DFT results

C10H26Cu3N4O20 in P-1, No. 2 | r2SCAN+U+rVV10 | θCW: -11 K
SrCrTeO6 in P312, No. 149 | r²SCAN | θCW: -22 K
CuZn2Ta2O8 in C2/c | r2SCAN+U | θCW: 13 K
Sr2FeAlO6 in Fm-3m, No. 225 | r²SCAN | θCW: -194 K
CuCrIrO6 in Cc, No. 9 | r²SCAN | θCW: -461 K
BaMn(PO4)2 in P-3 | r2SCAN+U | θCW: 3.9 K
Cs3KMn2Cl8 in P-3m1, No. 164 | r2SCAN+U+rVV10 | θCW: -3.1 K
KMnCl3·2H2O in P-1, No. 2 | r2SCAN+U | θCW: -0.53 K